According to hybrid DFT (HSE06), K2PbSeTe [P21/m] has a theoretical band gap of 1.59 eV.
According to r2SCAN+U, Li4CoGeO6 [C2] has a theoretical band gap of 1.73 eV.
According to DFT (r2SCAN), Ca3Sn2PbSe6 [C2/m] has a theoretical band gap of 0.20 eV.
At the hybrid DFT (HSE06) level, K2RbOBr [P4/mmm] shows a theoretical band gap of 1.81 eV.
At the hybrid DFT (HSE06) level, ScUSe3 [Cmcm] shows a theoretical band gap of 0.00 eV.
According to TM, Ga2CrTeO8 [Cmmm] (-1.2% biaxial strain in the (001) plane) has a theoretical band gap of 0.28 eV.
At the r2SCANh level, AgCuZnGeSe4 [I-4] shows a theoretical band gap of 0.93 eV.
At the hybrid DFT (HSE06) level, LaMnSbO6 [P312] shows a theoretical band gap of 4.27 eV.
According to hybrid DFT (HSE06), SrPdPuS3 [P21/m] has a theoretical band gap of 0.00 eV.
According to G0W0 with spin-orbit coupling, InSbSe [Pnma] has a theoretical band gap of 1.37 eV.
According to DFT (r2SCAN), BaFeRhP2 [I-4m2] has a theoretical band gap of 0.00 eV.
According to hybrid DFT (HSE06), A15 Mo3Sn [Pm-3n] (-3% biaxial strain in the (001) plane) has a theoretical band gap of 0.00 eV.
At the DFT (r2SCAN) level, LaIr2Ga3 [Cmcm] shows a theoretical band gap of 0.00 eV.
At the DFT (PBEsol) level, Ru2P2SeS [P-1] (P-1 order with 64% unlike pairs) shows a theoretical band gap of 0.48 eV.
According to hybrid DFT (HSE06), ZrRhAs [Pnma] has a theoretical band gap of 0.00 eV.
According to hybrid DFT (HSE06), Sr3Ga4O9 [P-1] has a theoretical band gap of 4.64 eV.
At the DFT (r2SCAN) level, Sr2PtAg [P21/m] shows a theoretical band gap of 0.00 eV.
According to hybrid DFT (HSE06), NaAgPdSe2 [Cmc21] has a theoretical band gap of 0.53 eV.
At the hybrid DFT (HSE06) level, PtSnSe [Pca21] shows a theoretical band gap of 0.65 eV.
At the hybrid DFT (HSE06) level, TlSrTeBr [R3m] shows a theoretical band gap of 2.71 eV.
According to hybrid DFT (HSE06), Ag3Cd2AsO6 [C2/m] (+2.4% shear strain between [010] and [100]) has a theoretical band gap of 1.37 eV.
At the DFT (r2SCAN) level, MgCoAlB6 [Pmma] shows a theoretical band gap of 0.00 eV.
At the hybrid DFT (HSE06) level, Mn3ScO6 [Ia-3] shows a theoretical band gap of 3.09 eV.
At the hybrid DFT (HSE06) level, InGaMoO6 [P42nm] shows a theoretical band gap of 2.43 eV.